Simulation summary

| Compound | Space group | Method | Result |
|---|---|---|---|
| BaV2SiO8 | C2/m | r2SCAN | elastic constant (C44) 45.8 GPa; elastic constant (C55) 34.6 GPa; elastic constant (C66) 45.0 GPa; elastic constant (C15) -23.3 GPa; elastic constant (C25) -9.3 GPa; elastic constant (C35) -3.7 GPa |
| C₁₂H₈CdI₂N₄O | P2₁ | r2SCAN+rVV10 | elastic constant (C46) -1.4 GPa |